DFT results

r²SCAN gives Zn<sub>5</sub>Te<sub>4</sub>Se in No. 82 a total magnetic moment of 0.00 μB/formula unit.
r2SCAN+U gives FeF<sub>5</sub> in No. 63 a total magnetic moment of 0.00 μB/formula unit.
MS2 gives calcite-type VBO3 in R-3c a total magnetic moment of 2.0 μB/formula unit.
HSE06 gives TmH3 in P63/mmc (remark: another spin order may be lower) a total magnetic moment of 2.00 μB/formula unit.
GGA-PBE predicts that Sm2ScN3 in P-3m1 (remark: 4f moments left out) has a total magnetic moment of 0.00 μB/formula unit.
r²SCAN gives CePdSn in No. 62 a total magnetic moment of 0.00 μB/formula unit.
GGA-PBEsol predicts that AlB2-type yttrium diboride has a total magnetic moment of 0.00 μB/formula unit.
r2SCAN+U gives Cu<sub>2</sub>V<sub>2</sub>F<sub>15</sub> in No. 2 (remark: the magnetic order is undecided) a total magnetic moment of 1.00 μB/formula unit.
r²SCAN predicts that CrIr<sub>2</sub>Ag in No. 51 has a total magnetic moment of 0.00 μB/formula unit.
r²SCAN predicts that CuMoN<sub>2</sub> in No. 194 has a total magnetic moment of 0.69 μB/formula unit.
r²SCAN gives FeCo<sub>4</sub>ZnGa<sub>2</sub> in No. 123 (remark: another spin order may be lower) a total magnetic moment of 6.49 μB/formula unit.
r²SCAN gives GaTi<sub>4</sub>N<sub>3</sub> in No. 194 a total magnetic moment of 0.00 μB/formula unit.
r²SCAN gives TaW<sub>8</sub> in No. 139 a total magnetic moment of 0.00 μB/formula unit.
r2SCAN+rVV10 predicts that YAlGeTe in No. 164 has a total magnetic moment of 0.00 μB/formula unit.
r2SCAN+rVV10 predicts that Rb5Gd2Sc3O10 in C2/m has a total magnetic moment of 0.00 μB/formula unit.
GGA-PBEsol predicts that Sr<sub>2</sub>NiScPO<sub>3</sub> in No. 129 has a total magnetic moment of 0.00 μB/formula unit.